According to r²SCAN+rVV10, C6H4S4 (P21/c, No. 14) has a hole mass (at 8° from a) of 1.7 m_e, a hole mass (along b) of 2.1 m_e and a hole mass (at 8° from the normal to the ab plane) of 5.2 m_e. According to r2SCAN, NaLiPuO3 (P21/m, No. 11) has a hole mass (along b) of 0.82 m_e and a hole mass (at 6° from [101]) of 44 m_e. At the r²SCAN+U level, Ca2VO4 (P21/c, No. 14) shows a hole mass (along b) of 10 m_e and a hole mass (along a) of 12 m_e. According to r2SCAN, Sc2Se3 (R-3, No. 148) has a hole mass (in the ab plane) of 0.38 m_e and a hole mass (along c) of 1.3 m_e. At the r2SCAN level, Sr4Ce3NpN8 (R-3m) shows a hole mass (in the ab plane) of 12 m_e and a hole mass (along c) of 6.2 m_e. At the r²SCAN+rVV10 level, SeICl (P1, No. 1) shows a hole mass (at 13° from the normal to the ac plane) of 0.53 m_e, a hole mass (at 7° from [10−1]) of 1.0 m_e and a hole mass (at 12° from [101]) of 5.2 m_e. According to r²SCAN+rVV10, Ba2P2Se6 (R-3, No. 148) has a hole mass (in the ab plane) of 0.77 m_e and a hole mass (along c) of 0.84 m_e. At the r2SCAN level, K3GeF7 (P4/mbm, No. 127) shows a hole mass (in the ab plane) of 7.6 m_e and a hole mass (along c) of 17 m_e.